| Compound | Space group | Case | Functional | Result |
|---|---|---|---|---|
| AlNb2Pt4Ti | R-3m | lattice parameters set to TiNb2Ru4Al values | GGA-PBEsol | density of states within about 0.2 eV of the Fermi energy 0.717 states/eV per atom; second-order elastic constant C11 436.3 GPa; second-order elastic constant C12 331.6 GPa; second-order elastic constant C13 179.2 GPa; second-order elastic constant C33 511.9 GPa; second-order elastic constant C44 51.56 GPa |
| GaZn | P4/mmm | - | r²SCAN | ε2 at 3 eV excluding the intraband (Drude) term 6.5; ε2 at 5 eV excluding the intraband (Drude) term 1.2 |
| InNi4 | Immm | spins ferromagnetic | GGA-PBEsol | density of states within about 0.4 eV of the Fermi energy 1.298 states/eV per atom; spin polarization around the Fermi energy -33.19 %; maximum spin magnetic moment on a single atom 0.454 μ_B |
| SnGeSi4 | Imm2 | - | r²SCAN | lowest optical phonon frequency at Γ (imaginary shown as negative) 82.08 cm-1; directionally averaged lattice thermal conductivity κL at room temperature 54.81 W m-1 K-1; direction-averaged lattice contribution to the thermal conductivity at room temperature with every element isotopically pure 62.61 W m-1 K-1 |
| O20Sn9Ti | C2/m | hole carriers | r2SCAN+SOC | Seebeck coefficient (1e+18 cm⁻³ doping, 900 K) 689 μV/K; Seebeck coefficient (1e+19 cm⁻³ doping, 900 K) 491 μV/K; Seebeck coefficient (1e+20 cm⁻³ doping, 900 K) 294 μV/K; Seebeck coefficient (1e+21 cm⁻³ doping, 900 K) 110 μV/K |
| EuKPSe4 | P21/m | - | r2SCAN+rVV10 | main component Vzz of the EFG tensor at K 0.99 ×10²¹ V/m²; EFG asymmetry (K) 0.74; abs(CQ) for K 1.45 MHz; highest-frequency K NQR line 0.788 MHz; main component Vzz of the EFG tensor at Eu -7.25 ×10²¹ V/m²; EFG asymmetry (Eu) 0.62 |
| Co8O23Sr8 | I4mm | point defect V_Sr⁰, Wyckoff 8d, x = 0.25, y = 0, z = 0, strontium-rich growth | r2SCAN+U | unrelaxed formation energy E_f 10.06 eV |
| Ni2O8Pd3 | C2/m | - | r2SCAN+U | bulk/shear modulus ratio 2.37; speed of longitudinal sound waves 5.90 km s⁻¹; vt 3.06 km s⁻¹; mean sound speed 3.43 km s⁻¹; Debye temp. 460 K; minimum lattice thermal conductivity 1.4 W m-1 K-1 |
| Al4AsSb3 | R-3m | - | r²SCAN | lattice parameter a 3.905 angstrom; cell length c 40.20 angstrom; D_calc 5.144 g/cm^3; mean NN distance 2.768 angstrom; distance from aluminum to the closest atom in its first coordination shell 2.671 angstrom; longest Al bond length in the first coordination shell 2.897 angstrom |
| LiPdAlF6 | P-31c | at 600 K | r²SCAN | phonon frequency at which cumulative κ_lat reaches 50% of the total 68 cm-1; phonon frequency at which cumulative κ_lat reaches 90% of the total 139 cm-1 |
| Cr2GaN MAX phase | - | - | r²SCAN | average partial charge on chromium by Bader partitioning 1.05 e; average partial charge on gallium by Bader partitioning -0.52 e; average partial charge on nitrogen by Bader partitioning -1.58 e |
| In4Ti5Zn | P4/mmm | - | r²SCAN | mean imaginary dielectric constant ε₂ due to interband transitions at wavelengths of 800 to 2500 nm 29 |